{"compound": "wurtzite AlAs", "system": "temperature: 300, bands: hse06, carriers: holes, doping: 19", "experiment": "AlAs (F-43m): hole mobility = 105 cm²/(V s) (300 K, Hall mobility, relatively pure samples)", "method": "AMSET (r2SCAN's bands fitted to HSE06's, without spin-orbit coupling)", "hole mobility at 300 K (AMSET) [cm² V⁻¹ s⁻¹]": 134, "μ_h (AMSET, 300 K, second-best axis) [cm² V⁻¹ s⁻¹]": 155, "polar optical phonon (POP) fraction of intrinsic hole scattering at 300 K [%]": 85, "intrinsic hole–polar-phonon scattering rate at 300 K [per ps]": 14.4, "AMSET-calculated mobility at 300 K for a hole concentration of 10¹⁹ cm⁻³ [cm² V⁻¹ s⁻¹]": 66, "AMSET-predicted p-type electrical conductivity at a carrier density of 10¹⁹ cm⁻³ and T = 300 K [S/cm]": 106}
{"compound": "chalcopyrite MgGeSb2", "method": "AMSET without the carriers' screening of phonons (r2SCAN's bands fitted to HSE06's, with spin-orbit coupling)", "hole mobility at 300 K (AMSET) [cm² V⁻¹ s⁻¹]": 856, "maximum p-type power factor at 300 K from AMSET [μW/(cm K²)]": 16.0, "Seebeck coefficient calculated with AMSET at 300 K and a hole concentration of 10¹⁹ cm⁻³ [uV/K]": 174, "figure of merit zT at 300 K and optimal hole doping, using an assumed value of κ_l": 0.25, "μ_h (AMSET, 300 K, second-best axis) [cm² V⁻¹ s⁻¹]": 551, "intrinsic hole–polar-phonon scattering rate at 300 K [per ps]": 7.1}